Computed values

When NaH2PO4·H2O (Pna21) is calculated with r²SCAN, the maximum thickness-shear-mode (TSM) coupling coefficient k² is 0.6 %, the maximum effective transverse piezoelectric stress constant of a clamped thin film is 0.06 C/m² and the maximum piezoelectric energy-harvesting figure of merit (FOM) is 0.08 GPa. We ran r²SCAN on Pt4Ge2Bi3 (C2/m) and found that its main component V_zz of the EFG tensor at Ge is 14.5 ×10²¹ V/m², its quadrupole asymmetry parameter for germanium is 0.26, its size of the Ge NMR quadrupolar coupling C_Q is 68.6 MHz and its Ge NQR frequency ν_NQR (highest line) is 11.4 MHz. We ran r2SCAN+rVV10 with HSE06 band edges on ScAl3N4(010) [wurtzite (11-20)] on top of MgAl2Se4(0001) and found that its valence-band offset (ScAl3N4 minus MgAl2Se4) is -0.59 eV and its conduction-band offset (ScAl3N4 minus MgAl2Se4) is 2.50 eV. When amorphous Si88La6Ta6 oxynitride with 22% N is calculated with a learned potential, the mass density is 3.062 g/cc, the atomic density (N) is 71.790 atoms/nm³ and the average cation coordination is 4.215. When hydrogen in an interstitial position (H_i) in Ba(N3)2 (P2_1/m) is calculated with r2SCAN with HSE06 band edges, the trap level E_t − E_v (+1/0) is 2.14 eV, the trap depth E_c − E_t (+1/0) is 2.95 eV, the trap level E_t − E_v (0/-1) is 3.38 eV and the trap depth E_c − E_t (0/-1) is 1.71 eV. When ZnGe(PO4)2 (C2/m) (temperature: 300 K) is calculated with r²SCAN, the wavenumber below which vibrational modes carry 90% of the heat current is 328 cm⁻¹. We ran HSE06 on the (001) surface of CoNbO4 (C2/m) (ending in 2 O over Co, from the bulk band edges) and found that its valence band maximum below the vacuum level is 8.06 eV. When Ga34Ge3S35 (Cm) is calculated with HSE06+D3, the calculated band-gap energy is 1.43 eV. When Ta3W (Fm-3m) (cell parameters taken from V3W) is calculated with PBEsol, the softest optical mode frequency at q = 0 (negative if unstable) is 216.5 cm⁻¹, the λ_ep is 0.441 and the mean free path l_e of conduction electrons at 300 K is 11.65 nm. When electrons in InAl3N4 (Cm) is calculated with PBEsol on HSE06 bands, the 300 K drift mobility is 790 cm²/Vs, the weighted mobility μ_w at 300 K is 110 cm²/Vs, the D(300 K) is 20 cm²/s, the momentum relaxation time at 300 K is 120 fs, the acoustic phonon contribution to resistivity (to the nearest 5%) is 30 and the conductivity effective mass m*_c at T = 300 K is 0.27 m_e. When Ca4Ag3F12 (Im-3) is calculated with r²SCAN, the plasma energy ħω_p is 0.22 eV, the Fermi velocity v_F (rms) is 0.15 ×10⁵ m/s, the ρ_0 × λ is 169 ×10⁻¹⁶ Ω m² and the transport spin polarization P_t is -100 %. When Ho3SnTe2 (Immm) is calculated with r2SCAN, for the best-conducting or the mean polarisation (remark: above a zero of ε1 at 1.06 eV that is too damped to count), the lowest plasmon resonance energy (max-conductivity or avg. polarization) is 15.82 eV.